First-principles data

r2SCAN with HSE06 band edges gives the point defect S_i in tetragonal SiS2 (space group I-42d) (under the most favorable growth conditions for the defect) a charge-state +3 formation energy (E_F at the VB maximum) of 1.08 eV, a charge-state +2 formation energy (E_F at the VB maximum) of 0.12 eV, a charge-state +1 formation energy (E_F at the VB maximum) of 0.71 eV, a charge-state 0 formation energy (E_F at the VB maximum) of 1.36 eV and a charge-state -2 formation energy (E_F at the VB maximum) of 8.53 eV.
r2SCAN+rVV10 with HSE06 band edges gives the point defect Si_Te in α-GeTe (under the most favorable growth conditions for the defect) (remark: further charges may be stable) a charge-state 0 formation energy (E_F at the VB maximum) of 1.70 eV, a charge-state -1 formation energy (E_F at the VB maximum) of 1.70 eV and a charge-state -2 formation energy (E_F at the VB maximum) of 1.71 eV.
r2SCAN meta-GGA gives Ir3PdSi4 (space group Pm) a DOS(E_F) of 0.19 per eV per atom.
HSE06 hybrid DFT predicts that BeAlSiO4(OH) (space group P21/c) has an electronic dielectric constant of 2.70, a n of 1.64, a birefringence magnitude of 0.019, a R (below E_g) of 0.059 and an electronic polarizability volume of 6.74 Å³ per formula unit. Experiment gives it a refractive index of 1.655 (euclase, single crystal, at 589 nm, single value) and a size of the birefringence of 0.019 (euclase, single crystal, at 589 nm).
r2SCAN meta-GGA gives CaPdP (space group Pmc21) a color coordinate L* of 74, a CIELAB a* (+ red, − green) of -2, a b* of -1 and a C* of 2.
r2SCAN meta-GGA predicts that GaCr2Ti2S8 (space group Imm2) has an average QTAIM atomic volume of Ga of 12.9 Å3, an average QTAIM atomic volume of Cr of 9.6 Å3, an average QTAIM atomic volume of Ti of 9.2 Å3 and an average QTAIM atomic volume of S of 24.4 Å3.
SevenNet-0 (machine-learned potential) gives LiCu2BiS4 (space group I-42m) (remark: without LO-TO splitting) a highest optical phonon frequency at Γ of 323 cm⁻¹.
r2SCAN meta-GGA gives Er(SeO3)Cl (space group Pnma) (T = 600 K) a phonon frequency at which cumulative κ_lat reaches 50% of the total of 45 cm⁻¹ and a phonon frequency at which cumulative κ_lat reaches 90% of the total of 175 cm⁻¹.
r2SCAN with HSE06 band edges gives the point defect Be_i in ZnBe2S3 (space group Fdd2) a spectral width of the emission at T = 300 K (h⁺ capture, initial q = +1) of 0.62 eV.
r2SCAN+rVV10 predicts that Rb2Y2ZrSe6 (space group C2/m) has a minimum Zr–Se interatomic distance of 2.72 Å, a minimum Y–Se interatomic distance of 2.85 Å and a minimum Rb–Se interatomic distance of 3.39 Å.
r2SCAN meta-GGA predicts that Ni2Au2Zn3 (space group C2/m) has an unscreened intraband plasma energy of 6.04 eV, a minimum Drude plasma frequency over polarization directions of 5.88 eV, a plasmonic FOM (−Re ε/Im ε) at 633 nm of 0.28, a solar absorptance α_s (opaque) of 34 %, a T_lum (film thickness 10 nm) of 27 % and a width of the hyperbolic frequency range of 0.00 eV.
r2SCAN shifted to the HSE06 gap + spin-orbit coupling gives Ag3At2Cl (space group Imm2) a refractive index for 589 nm light polarised parallel to the a-axis of 2.83, a refractive index n along [010] at λ = 589 nm of 2.85 and a refractive index for 589 nm light polarised parallel to the c-axis of 2.59.
r2SCAN meta-GGA predicts that LaY3In2 (space group Pmc21) has a mean atomic volume of 29.5 Å³/atom.
r2SCAN+U gives SrCo2(AsO4)2 (space group P-1) (at 300 K) a lattice thermal conductivity of 1.4 W m⁻¹ K⁻¹, an isotopically pure κ_ph of 1.4 W m⁻¹ K⁻¹, a κ_lat (grain size 100 nm) of 1.2 W m⁻¹ K⁻¹, a phononic thermal diffusivity of 0.57 mm²/s, a C_V/V of 2.43 MJ/(m³ K) and a heat-capacity-weighted phonon–phonon linewidth in per cent of frequency of 4.7.
HSE06+D3 predicts that Mg2TeBr2 (space group R3m) has a ΔE_f of -1.37 eV/atom.
r2SCAN, with a core hole gives Hf2Al3C4 (space group P63/mmc) (element: Al) a mean Al 2p3/2 core-level binding energy from core-hole calculations of 73.15 eV and a site-to-site spread in Al 2p3/2 binding energy (max − min) of 0.05 eV.